DFT results

At the r²SCAN+U+rVV10 level, tetragonal Cs2CrI4 (I4/mmm) shows an E_hull of 16 meV atom⁻¹, a D(EF) of 0.11 per eV per atom, a bare linear specific-heat coefficient γb of 1.82 mJ/(mol K²), a density ρ of 4.47 g/cm3 and a formation energy with SOC of -1.256 eV per atom.
According to r2SCAN, rhombohedral Ba2Pd6SiAs (R-3m) has an E_hull of 22 meV atom⁻¹, a cohesive energy of 4.36 eV per atom, a D(EF) of 0.42 per eV per atom, a bare linear specific-heat coefficient γb of 9.9 mJ/(mol K²) and a density ρ of 7.91 g/cm3.
At the r²SCAN+rVV10 level, triclinic KPbCu2Br6 (P1) shows an E_hull of 45 meV atom⁻¹, a cohesive energy of 3.00 eV per atom, a D(EF) of 0.13 per eV per atom, a bare linear specific-heat coefficient γb of 3.0 mJ/(mol K²), a density ρ of 5.32 g/cm3 and a formation energy with SOC of -0.852 eV per atom.
At the r2SCAN level, rhombohedral K2ScNp3O12 (R-3m) shows an E_hull of 90 meV atom⁻¹, a cohesive energy of 5.82 eV per atom, a D(EF) of 0.58 per eV per atom, a bare linear specific-heat coefficient γb of 24.5 mJ/(mol K²), a density ρ of 5.31 g/cm3 and a formation energy with SOC of -2.941 eV per atom.
At the r2SCAN level, tetragonal Ba2CaCu2 (P4/mbm) shows an E_hull of 106 meV atom⁻¹, a cohesive energy of 2.75 eV per atom, a D(EF) of 0.58 per eV per atom, a bare linear specific-heat coefficient γb of 6.85 mJ/(mol K²) and a density ρ of 4.36 g/cm3.
At the r2SCAN level, orthorhombic Y5PtAg2 (Pbam) shows an E_hull of 43 meV atom⁻¹, a cohesive energy of 4.50 eV per atom, a D(EF) of 0.92 per eV per atom, a bare linear specific-heat coefficient γb of 17.44 mJ/(mol K²), a density ρ of 6.88 g/cm3 and a formation energy with SOC of -0.495 eV per atom.
At the r2SCAN level, rhombohedral Ir3In2S2 (R-3m) shows an E_hull of 3 meV atom⁻¹, a cohesive energy of 4.99 eV per atom, a D(EF) of 0.55 per eV per atom, a bare linear specific-heat coefficient γb of 9.10 mJ/(mol K²), a density ρ of 11.44 g/cm3 and a formation energy with SOC of -0.382 eV per atom.
According to r2SCAN, trigonal Ra3EuTa2O9 (P-3m1) has an E_hull of 0.0 meV atom⁻¹, a cohesive energy of 6.43 eV per atom, a D(EF) of 0.17 per eV per atom, a bare linear specific-heat coefficient γb of 6.0 mJ/(mol K²), a density ρ of 9.40 g/cm3 and a formation energy with SOC of -3.220 eV per atom.
At the r2SCAN level, monoclinic La2PdAg (P21/m) shows an E_hull of 7 meV atom⁻¹, a cohesive energy of 4.26 eV per atom, a D(EF) of 0.90 per eV per atom, a bare linear specific-heat coefficient γb of 8.48 mJ/(mol K²) and a density ρ of 7.48 g/cm3.
According to r2SCAN, Bi6Cr5Se16 (P-1) has an E_hull of 43 meV atom⁻¹, a cohesive energy of 3.22 eV per atom, a D(EF) of 0.16 per eV per atom, a bare linear specific-heat coefficient γb of 10.3 mJ/(mol K²), a density ρ of 6.89 g/cm3 and a formation energy with SOC of -0.530 eV per atom.
According to r²SCAN+rVV10, Ca6P3F (Cmc21) has an E_hull of 115 meV atom⁻¹, a cohesive energy of 4.03 eV per atom, a D(EF) of 0.34 per eV per atom, a bare linear specific-heat coefficient γb of 7.9 mJ/(mol K²) and a density ρ of 2.27 g/cm3.
According to r²SCAN+rVV10, monoclinic HgP2 (C2/m) has an E_hull of 28 meV atom⁻¹, a cohesive energy of 2.58 eV per atom, a D(EF) of 0.15 per eV per atom, a bare linear specific-heat coefficient γb of 1.05 mJ/(mol K²), a density ρ of 6.86 g/cm3 and a formation energy with SOC of 0.016 eV per atom.
According to r2SCAN, Nb2Mn5AlB2 (P4/mbm) has an E_hull of 101 meV atom⁻¹, a cohesive energy of 4.81 eV per atom, a D(EF) of 0.35 per eV per atom, a bare linear specific-heat coefficient γb of 8.2 mJ/(mol K²) and a density ρ of 7.16 g/cm3.
At the r2SCAN level, monoclinic Fe2CoNi8 (C2/m) shows an E_hull of 51 meV atom⁻¹, a cohesive energy of 4.71 eV per atom, a D(EF) of 0.76 per eV per atom, a bare linear specific-heat coefficient γb of 19.7 mJ/(mol K²) and a density ρ of 8.96 g/cm3.
At the r2SCAN level, orthorhombic Ni8Si2As (Immm) shows an E_hull of 56 meV atom⁻¹, a cohesive energy of 4.82 eV per atom, a D(EF) of 0.47 per eV per atom, a bare linear specific-heat coefficient γb of 12.2 mJ/(mol K²) and a density ρ of 8.18 g/cm3.
According to r2SCAN, tetragonal MgCo2IrC (P4/mmm) has an E_hull of 107 meV atom⁻¹, a cohesive energy of 5.23 eV per atom, a D(EF) of 0.28 per eV per atom, a bare linear specific-heat coefficient γb of 3.30 mJ/(mol K²), a density ρ of 9.70 g/cm3 and a formation energy with SOC of -0.043 eV per atom.